C5H6N3NaO7 (P21/m) was studied in r²SCAN+rVV10 shifted to the HSE06 gap, where its zero-frequency electronic refractive index equals 1.79, its clamped-ion dielectric permittivity ε(∞) equals 3.21, its refractive index at 589 nm equals 1.87, its optical birefringence (λ → ∞) equals 0.498, its double refraction for 589 nm light equals 0.599 and its Abbe number equals 12.

C$_{14}$H$_{12}$CuN$_2$O$_8$S$_2$ (P$\bar{1}$, triclinic) was studied in r²SCAN+rVV10 shifted to the HSE06 gap, where its zero-frequency electronic refractive index equals 1.77, its clamped-ion dielectric permittivity ε(∞) equals 3.12, its refractive index at 589 nm equals 1.80, its optical birefringence (λ → ∞) equals 0.327, its double refraction for 589 nm light equals 0.358 and its Abbe number equals 33.